{"compound": "monoclinic hafnium(IV) oxide", "system": "V_Hf-V_O pair", "method": "DFT (r2SCAN)", "lowest obtained energy ΔE_min at 4.98 Å defect spacing and charge -2, measured from the closest-pair configuration [eV]": 1.79}